Calculated properties

compound  space group  functional  result  experiment
defect chalcopyrite CdAl<sub>2</sub>S<sub>4</sub>  I-4, No. 82  r2SCAN+rVV10  modulus of elasticity in shear 23 GPa; elastic modulus 60 GPa  -
Mg<sub>2</sub>SiO<sub>4</sub>  I-42d, No. 122  r2SCAN  modulus of elasticity in shear 40.3 GPa; elastic modulus 98.7 GPa; Poisson's ratio 0.22; ρ<sub>calc</sub> 3.02 g/cm^3; bulk modulus (K) 54.4 GPa; universal anisotropy 1.3  Mg2SiO4 (forsterite, Pnma): Poisson's ratio = 0.242, density = 3.21 g/cm³ (given as specific gravity); Mg2SiO4 (olivine, Pnma): shear modulus = 80 GPa, bulk modulus = 129 GPa (adiabatic); Mg2SiO4 (orthorhombic, Pnma): Young's modulus = 201 GPa (293 K, polycrystal average from single-crystal data)
MoRuSi  Pnma, No. 62  r2SCAN  modulus of elasticity in shear 84.7 GPa; elastic modulus 230 GPa; Poisson's ratio 0.36; ρ<sub>calc</sub> 8.94 g/cm^3; bulk modulus (K) 267 GPa; universal anisotropy 2.3  -
Y<sub>3</sub>Pt<sub>2</sub>Zn  P4/mmm, No. 123  r2SCAN  modulus of elasticity in shear 39.5 GPa; elastic modulus 104 GPa; Poisson's ratio 0.32; ρ<sub>calc</sub> 9.29 g/cm^3; bulk modulus (K) 95.9 GPa; universal anisotropy 0.07  -